Formula, Space group, Theory, Remark, Result
Hf5 Hg3 N3, R3m, r2SCAN, -, magnetic moment per formula unit 0.00 μB
B1 In1 O3, P6_3/m, r2SCAN, -, total spin moment 0.00 μB/formula unit
Co6 Ir1, R-3, WC, -, total spin moment 9.15 μB per formula unit
Heusler Co2TiAl, -, r2SCAN, -, net magnetic moment 0.00 μB/formula unit
Mg1 N6 Zr4, P-1, HSE06, -, magnetic moment per formula unit 0.00 μB
Fe1 Ga1 H2 O4, Fdd2, r²SCAN+U, -, total magnetic moment per formula unit 0.00 μB
Be1 N2 Si1, P-4m2, r2SCAN, -, net moment 0.00 μB per formula unit
I1 Tl1, I4/mmm, r²SCAN+rVV10, -, magnetic moment per formula unit 0.00 μB
Ba3 F48 Ge1 P8, C2, HSE06+D3, -, total magnetic moment 0.00 μB per formula unit
B1 Be1 K1 O3, P2_1, r²SCAN+rVV10, -, magnetic moment per formula unit 0.00 μB
Cr1 Cs2 S4 V1, Fddd, r²SCAN+rVV10, -, total magnetic moment per formula unit 5.00 μB
Nb4W2CoNi, R-3m, PBEsol, another spin order may be lower, magnetic moment 0.75 μB/formula unit
Co1 Ni3 Sc4, P4/mmm, HSE06, other calculations of this phase find no net moment, magnetic moment 1.55 μB/formula unit
Ca2 Rh3, Immm, r2SCAN, other calculations of this phase find no net moment, magnetic moment per formula unit 1.41 μB
V3SiC2, P63/mmc, r2SCAN, -, magnetic moment per formula unit 0.00 μB
B2 Si1 Ta1 W4, I4/mcm, r2SCAN, -, total spin moment 0.00 μB per formula unit
Cl3 Cs1 Ni1, R-3m, PBEsol, doubtful; another spin order may be lower, total magnetic moment per formula unit 0.91 μB
Cl1 H1 O1 Tl2, P2_1/m, r2SCAN, -, total magnetic moment 0.00 μB/formula unit
Mo9 Re3 Y2 Zr4, P-3m1, PBE, -, net magnetic moment per formula unit 0.00 μB
F1 H1 Sr1, Pnma, optB86b-vdW, -, net magnetic moment per formula unit 0.00 μB
Ge1 O8 Zr3, P-43m, r2SCAN, -, total spin moment per formula unit 0.00 μB
Sr2GaAl, R3m, r2SCAN, -, net moment 0.00 μB/formula unit
B1 Dy1 Pt1 Rh2, P4/mmm, PBEsol+U, another spin order may be lower, net moment per formula unit 5.01 μB
Ca1 H12 Sr6, R-3, r2SCAN, -, total magnetic moment 1.3 μB/formula unit